Computed values

DFT-r2SCAN gives trigonal VZr$_{19}$Sb$_{12}$N$_3$Te (space group #149) a magnetic moment per formula unit of 0.00 μB.

DFT-r2SCAN predicts that monoclinic AuAg$_2$CsTe$_2$ (space group #15) has a magnetic moment per formula unit of 0.00 μB.

DFT-PBEsol gives tetragonal Al$_2$Ag$_2$Co (space group #107) a magnetic moment per formula unit of 0.36 μB.

rSCAN gives orthorhombic CoMnSi (space group #62) a magnetic moment per formula unit of 3.68 μB.

DFT-r2SCAN gives cubic Rh$_7$Zr$_4$Si$_6$ (space group #229) a magnetic moment per formula unit of 0.00 μB.

DFT-r2SCAN predicts that Ta9VO25 (space group I-4) has a magnetic moment per formula unit of 0.00 μB.

DFT-r2SCAN predicts that orthorhombic Mg$_2$SiN$_3$ (space group #36) has a magnetic moment per formula unit of 1.00 μB.

DFT-r2SCAN gives tetragonal Co$_8$Fe (space group #139) a magnetic moment per formula unit of 17.49 μB.